Simulation summary

r²SCAN+rVV10 predicts that tetragonal AsPt$_{5}$Zn(113) surface (#123) has a surface energy σ of 1.78 J m-2.

r²SCAN+rVV10 gives wurtzite-derived orthorhombic zinc tin nitride(100) surface (#33) a surface energy σ of 1.86 J m-2.

DFT-LDA gives orthorhombic GeO$_{4}$Si(010) surface (#65) (6.1 Å film) a surface energy σ of 1.15 J m-2.

r2SCAN meta-GGA predicts that cubic potassium orthovanadate(100) surface (#198) (remark: perhaps lowered by a distortion) has a surface energy σ of 0.39 J m-2.

r2SCAN meta-GGA predicts that trigonal Cu$_{2}$S$_{2}$Sr(01$\bar{1}$1) surface (#164) has a surface energy σ of 0.30 J m-2.

r2SCAN meta-GGA predicts that orthorhombic B$_{6}$Nb$_{2}$Ta$_{3}$(131) surface (#65) has a surface energy σ of 2.93 J m-2.

r2SCAN meta-GGA predicts that orthorhombic PtSc$_{2}$(102) surface (#62) has a surface energy σ of 1.43 J m-2.

r2SCAN meta-GGA predicts that scheelite-type lithium scandium tetrafluoride(101) surface (F-terminated, with Li beneath) has a surface energy σ of 0.65 J m-2.